Calculations on Ni2GeSi in P21/m, no. 11 with DFT (PBE) yield a volume of the unit cell of 103.9 Å³ and a number of formula units Z of 2.

Calculations on BiHg2BeF7 in P-1 with hybrid DFT (HSE06) yield a volume of the unit cell of 362.1 Å³ and a number of formula units Z of 2.

With DFT (PBE), we obtain for Ca8ZnCuO10 in R-3m, no. 166 a unit cell volume (hexagonal axes, 60 atoms) of 793.1 Å³.

With SCAN+rVV10, we obtain for SrCaPt2Ga in Imm2, no. 44 a unit-cell volume of 217.7 Å³ and a number of formula units Z of 2.

With BLYP, we obtain for SrZn2Al2 in Fmmm a volume of the conventional unit cell (Z = 4) of 439.7 Å³.

Calculations on Fe2Co in Cmmm, no. 65 with DFT (r2SCAN) yield a unit-cell volume of 137.4 Å³ and a number of atoms in the cell of 12.

With DFT (PBEsol), we obtain for BaAl2Si2 in I4/mmm, no. 139 a unit cell volume of 213.0 Å³ and a number of atoms in the cell of 10.

With DFT (PBEsol), we obtain for Cs2PdH6 in Fm-3m, no. 225 a unit-cell volume of 696.8 Å³ and a number of atoms in the cell of 36.

With hybrid DFT (HSE06), we obtain for Al2GeTe in Pna21 a volume of the conventional unit cell (16 atoms) of 428.6 Å³ and a volume per atom of 26.79 Å³.

Calculations on K2NiF4-type Ba2ZrO4 with rigid-ion Morse (force field) yield a unit cell volume of 238.5 Å³ and a number of atoms in the cell of 14.

Calculations on Y2Rh6B in Fm-3m, no. 225 with DFT (r2SCAN) yield a unit cell volume of 544.7 Å³ and a number of atoms in the cell of 36.

With hybrid DFT (HSE06), we obtain for Sr2LuIn3O8 in R-3m, no. 166 a unit cell volume (hexagonal axes) of 643.5 Å³ and a number of atoms in the cell of 42.

Calculations on K2S3 in Cmc21, no. 36 with PET-MAD-S 1.6 (machine-learned potential) yield a unit cell volume of 544.8 Å³ and a number of formula units Z of 4.

With PET-OMat-S (machine-learned potential), we obtain for WVSi3C5 in P3m1, no. 156 a unit cell volume (10 atoms) of 112.1 Å³ and a volume per atom of 11.21 Å³.

Calculations on TiW3Cu4 in I4mm with DFT (PBE) yield a conventional cell volume of 229.9 Å³, a number of atoms in the cell of 16 and a volume per atom of 14.37 Å³.

With MACE-MPA-0 (machine-learned potential), we obtain for Ta2MnPd9 in I4/mmm, no. 139 (remark: not the ground state) a cell volume V (Z = 4) of 744.5 Å³.

With DFT (r2SCAN), we obtain for CaIrIn2 in Cmcm, no. 63 a unit cell volume (16 atoms) of 357.8 Å³.

Calculations on K2ZrSi2O7 in P21/c with DFT (r2SCAN) yield a volume of the conventional unit cell (48 atoms) of 674.4 Å³.

Calculations on Mg2SnHg2S5 in R3m, no. 160 with MACE-MPA-0 (machine-learned potential) yield a conventional cell volume (hexagonal axes, Z = 3) of 625.4 Å³.

Calculations on RhAl3 in P-6m2, no. 187 with DFT (PBEsol) yield a unit-cell volume (Z = 1) of 60.58 Å³.

Calculations on rock-salt YN in Fm-3m, no. 225 with DFT (PBEsol) yield a unit-cell volume (8 atoms) of 114.4 Å³ and a volume per atom of 14.30 Å³.

With DFT (PBEsol), we obtain for NaO3Br in P213, no. 198 a conventional cell volume (20 atoms) of 297.1 Å³.

Calculations on FeSi-type ReSi with DFT (PBE) yield a cell volume V (Z = 4) of 110.4 Å³ and a volume per atom of 13.80 Å³.

With DFT (r2SCAN), we obtain for Ca3HfRh8 in P3m1, no. 156 a volume of the conventional unit cell of 205.6 Å³ and a number of formula units Z of 1.

With DFT (PBE), we obtain for antifluorite Be2B a unit cell volume (12 atoms) of 95.40 Å³.

Calculations on In2Ga2AlAs5 in I-4m2, no. 119 with DFT (PBEsol) yield a unit-cell volume of 495.7 Å³, a number of formula units Z of 2 and a volume per atom of 24.79 Å³.

Calculations on AlSbO4 in P63mc, no. 186 with DFT (PBEsol) yield a unit cell volume of 284.7 Å³, a number of formula units Z of 2 and a volume per atom of 23.72 Å³.

Calculations on Au in C2/m, no. 12 with DFT (PBEsol) yield a volume of the unit cell of 102.2 Å³, a number of atoms in the cell of 6 and a volume per atom of 17.03 Å³.

Calculations on SrMgAuGe2 in I-4m2, no. 119 with HSE12+SOC yield a volume of the unit cell (10 atoms) of 216.1 Å³.

With PET-OMat-S (machine-learned potential), we obtain for SnGeO4 in P21212 a volume of the unit cell (12 atoms) of 131.2 Å³.

With DFT (r2SCAN), we obtain for CaMn4Fe3O12 in Im-3, no. 204 a cell volume V (40 atoms) of 389.2 Å³.

Calculations on Rh2NiInC in P4/mmm, no. 123 with hybrid DFT (HSE06) yield a cell volume of 63.74 Å³ and a number of formula units Z of 1.